Computed values

Sm2CoScO6 (P21/c), interstitial H | r²SCAN with HSE06 band edges | zero-phonon line (ZPL) for hole capture at q = 0: 3.01 eV | relaxation energy for hole capture in charge state 0: 1.08 eV | average phonon energy for hole capture in charge state 0: 73 meV | S (Huang–Rhys, lower bound) for h⁺ capture at q = 0: 14.7 | classical barrier height Eb for nonradiative h⁺ capture at q = 0: 0.86 eV | photoluminescence peak energy for radiative recombination of a valence-band hole with the defect in charge state 0: 1.93 eV
tetragonal GaAlP2 (P-4m2, #115), calculated at 600 K | DFT-r2SCAN | frequency ω at which the normalized cumulative κL reaches 50%: 65 cm⁻¹ | frequency ω at which the normalized cumulative κL reaches 90%: 169 cm⁻¹
trigonal Na2ZrN2 (P-3m1, #164) | DFT-r2SCAN | magnetic moment: 0.00 μ_B/atom
AgAlS2 (101) (I-42d) with an InN (11-20) (P63mc) overlayer | r²SCAN+rVV10 | work of separation (WoS): 1.27 J m-2 | shortest interfacial contact distance: 1.85 Å | interface dipole Δ: -0.79 eV
monoclinic LaY7O12 (C2/c, #15) | DFT-HSE06 | lattice thermal conductivity along the a axis at 300 K from the Boltzmann transport equation with HSE06: 7.88 W/(m K) | bb component of the lattice thermal conductivity tensor at 300 K (BTE with HSE06 force constants): 7.83 W/(m K) | HSE06 lattice thermal conductivity κ_lat in the c direction at 300 K from the phonon Boltzmann equation: 7.86 W/(m K) | Λ at κ_cum/κL = 0.5 (HSE06 phonon BTE, 300 K): 98.4 nm | HSE06-BTE average κ_lat at 300 K with no isotope scattering: 7.85 W/(m K) | HSE06-BTE ratio of four-phonon to total scattering for heat-conducting modes at T = 300 K: 3.0 %
trigonal HgBiP (P3m1, #156) | r²SCAN+rVV10 | bulk modulus B0: 32 GPa
orthorhombic BaSrAuN (Cmcm, #63) | r²SCAN + spin-orbit coupling (remark: The undoped crystal's own electrons and holes change the coefficient by 10 μV/K or more up to 10¹⁹ per cm³ at 300 K, up to 10²⁰ at 600 K and up to 10²¹ at 900 K, and the second set's often at heavier doping and lower temperature too. Those values, of which some even have their sign reversed, hang on the gap, and on giving electrons and holes the same relaxation time. r2SCAN usually makes a gap too narrow) | undoped electrical conductivity over relaxation time along the a axis at 300 K: 0.15 ×10¹⁸ per Ω m s | undoped electrical conductivity over relaxation time along the a axis at 600 K: 2.1 ×10¹⁸ per Ω m s | undoped electrical conductivity over relaxation time along the a axis at 900 K: 6.7 ×10¹⁸ per Ω m s | ratio of b-axis electrical conductivity to relaxation time at 300 K without doping: 0.068 ×10¹⁸ per Ω m s | ratio of b-axis electrical conductivity to relaxation time at 600 K without doping: 0.60 ×10¹⁸ per Ω m s | ratio of b-axis electrical conductivity to relaxation time at 900 K without doping: 1.2 ×10¹⁸ per Ω m s
rhombohedral Cu2CoSn3S8 (R-3m, #166) | r²SCAN + spin-orbit coupling | MCA constant: 0.024 MJ/m³ | E_MAE: 0.040 meV per magnetic atom
monoclinic NpFe2Ge2 (C2/m, #12) | DFT-r2SCAN | EFG tensor eigenvalue Vzz for Fe: 2.41 ×10²¹ V/m² | asymmetry parameter of the electric field gradient at Fe: 0.76 | EFG tensor eigenvalue Vzz for Ge: 8.35 ×10²¹ V/m² | asymmetry parameter of the electric field gradient at Ge: 0.05 | magnitude of CQ(Ge): 39.6 MHz | position of the highest-frequency peak in the germanium NQR spectrum: 6.60 MHz
tetragonal Pd2PtSn (P4/mmm, #123) | DFT-r2SCAN | plasma frequency ωp: 1.91 eV | RMS Fermi velocity: 3.38 ×10⁵ m/s | resistivity–mean free path product (ρλ): 48.9 ×10⁻¹⁶ Ω m² | smallest intraband plasma frequency: 1.84 eV | maximum plasma frequency: 2.05 eV | resistivity × MFP along the best axis: 38.7 ×10⁻¹⁶ Ω m²
tetragonal CrNi2Pt (I-4m2, #119) | DFT-r2SCAN | bulk modulus B0: 199 GPa
NbIr (P4/mmm) | DFT-r2SCAN | absorption cross section per particle volume (C_abs/V) for a small sphere immersed in water, 400 to 700 nm: 7.8 μm²/μm³ | absorption cross section per particle volume (C_abs/V) for a small sphere immersed in water, 700 to 1350 nm: 6.7 μm²/μm³
orthorhombic KNaTe (Pnma, #62), Te interstitial (Te_i) | r²SCAN+rVV10 with HSE06 band edges | unpaired-electron count n_unp at a net charge of +2: 0.00 | unpaired-electron count n_unp at a net charge of +1: 1 | unpaired-electron count n_unp at a net charge of 0: 0.00 | unpaired-electron count n_unp at a net charge of -2: 0.00
cubic strontium nitride fluoride (Fd-3m, #227), vacant N site (Va_N), growth conditions most conducive to defect formation | r²SCAN with HSE06 band edges | formation energy for EF in the middle of the band gap: 0.42 eV
monoclinic CeZrTaN3 (P21/m, #11) | DFT-r2SCAN | 5d-projected local density of states at the Fermi level per eV per cerium atom: 0.14 | 4f-projected local density of states at the Fermi level per eV per cerium atom: 0.87 | 4d-projected local density of states at the Fermi level per eV per zirconium atom: 0.24 | 5d-projected local density of states at the Fermi level per eV per tantalum atom: 0.45 | 2p-projected local density of states at the Fermi level per eV per nitrogen atom: 0.038
orthorhombic Na4AgI5 (Immm, #71) | DFT-r2SCAN | mean atomic volume: 32.6 Å³ per atom
pyrochlore lutetium digermanate (Fd-3m, #227) | DFT-r2SCAN | elastic constant C11: 421 GPa | elastic constant C12: 128 GPa | elastic constant C44: 121 GPa
Ti2AgIn3 (P4/mmm) | DFT-r2SCAN | n(Ti 3d) per atom summed over filled states: 2.9 | EF-referenced center of mass of the occupied Ti 3d partial DOS: -1.27 eV | n(Ag 4d) per atom summed over filled states: 9.8 | EF-referenced center of mass of the occupied Ag 4d partial DOS: -5.47 eV | n(In 5s) per atom summed over filled states: 1.1 | EF-referenced center of mass of the occupied In 5s partial DOS: -6.35 eV
monoclinic Ag5Cl2F3 (C2/m, #12) | DFT-r2SCAN (remark: has imaginary modes) | most imaginary phonon frequency: -12 cm⁻¹ | maximum phonon frequency: 306 cm⁻¹ | highest LO phonon frequency at Γ: 306 cm⁻¹
amorphous Si30Te50S20 | r²SCAN+rVV10 (remark: a learned potential made the glass) | harmonic cV at 100 K: 0.190 kJ/(kg K) | harmonic cV at 150 K: 0.230 kJ/(kg K) | harmonic cV at 200 K: 0.257 kJ/(kg K) | harmonic cV at 250 K: 0.274 kJ/(kg K) | harmonic cV at 300 K: 0.285 kJ/(kg K) | harmonic cV at 400 K: 0.297 kJ/(kg K)
cubic Dy3Ni6Al2 (Im-3m, #229) | DFT-r2SCAN | ΔEf: -0.56 eV per atom
monoclinic Ti8MoBi2 (C2/m, #12) | DFT-r2SCAN | elastic constant C44: 53.2 GPa | elastic constant C55: 35.9 GPa | elastic constant C66: 51.6 GPa | elastic constant C15: -7.1 GPa | elastic constant C25: 13.8 GPa | elastic constant C35: 2.3 GPa
orthorhombic Co2Pd2Ni3 (Imm2, #44), (010) face, film thickness 8.8 Å | DFT-r2SCAN | average nearest-neighbour interatomic distance: 2.471 Å | film thickness measured between the outermost atomic centers: 7.279 Å | minimum nearest-neighbour distance: 2.360 Å
monoclinic C6H4CuN6O4 (C2/m, #12) | r²SCAN+rVV10 | n(N 2p) per atom summed over filled states: 2.8 | N 2p-band center vs. VBM (occupied states): -5.39 eV | n(H 1s) per atom summed over filled states: 0.7 | H 1s-band center vs. VBM (occupied states): -6.91 eV